Calculations on PdTlLiO4 (space group Imma) with r2SCAN yield a convex hull distance ΔE_hull of 78 meV per atom, a cohesive energy (E_coh) of 3.70 eV per atom, a crystal density of 6.89 g/cc and a DFT+SOC formation energy of -0.954 eV per atom.
Calculations on GaB2P2Sb (space group P3m1) (pressurized to 10 GPa) with r2SCAN yield a softest optical mode frequency at q = 0 (negative if unstable) of 81.97 1/cm.
Calculations on Al2PbSe2S2 (space group Cccm) with r2SCAN+rVV10 shifted to the HSE06 gap yield a n_∞ of 2.58, an electronic dielectric constant of 6.66, a n(589 nm) of 2.78, a birefringence in the long-wavelength limit of 0.118, a birefringence at 589 nm of 0.193 and an Abbe value of 10.
With r2SCAN, we obtain for Ga8Cu3Mg3 (space group Immm) a cell volume per atom of 16.3 Å³ per atom.
With r2SCAN+U, we obtain for Fe2CaBa3O9 (space group P63/mmc) a shear modulus of elasticity of 57.6 GPa, an elastic modulus (E) of 147 GPa, a Poisson ratio (ν) of 0.28, a crystal density of 5.68 g/cc, a bulk modulus under hydrostatic loading of 111 GPa and a Ranganathan–Ostoja-Starzewski anisotropy index of 0.06.
With r2SCAN, we obtain for Ga4NiBa (space group Pmma) an ε_2^inter(3 eV) of 15 and an ε_2^inter(5 eV) of 8.0.
With r2SCAN, we obtain for Cu2WSe4 (space group I-42m) a n (E ⊥ c) of 2.819 and a refractive index n_c (E ∥ c) of 2.446.
With r2SCAN, we obtain for AuNi6Fe (space group P4/mmm) a cell volume per atom of 11.6 Å³ per atom.
Calculations on brannerite-type MgV2O6 (space group C2/m) with r2SCAN yield a ratio of bulk to shear moduli (K/G) of 1.50, a compressional wave velocity of 5.51 km/s, a transverse speed of sound of 3.28 km/s, an average acoustic velocity of 3.63 km/s, a characteristic Debye temperature Θ of 482 K and a glass limit of κ_lat of 1.3 W m⁻¹ K⁻¹.
Calculations on Cu3Pd4Ge (space group I4/mmm) with r2SCAN yield a formation energy per atom of -0.27 eV per atom.
Calculations on SnIn5Mg4 (space group P4/mmm) with r2SCAN yield a 5p-projected electron count per Sn site in the occupied bands of 2.2 and an E_F-referenced center of mass of the occupied Sn 5p partial DOS of -3.39 eV.
Calculations on WSn3Pb4O13 (space group R3m) with r2SCAN yield an electron effective mass of 0.35 m0.